[B3LYP] alpha-BeCl2 (Ibam) (remark: it relaxed far from the starting structure): unit cell volume = 782.3 Å³, number of formula units Z = 4, volume per atom = 65.19 Å³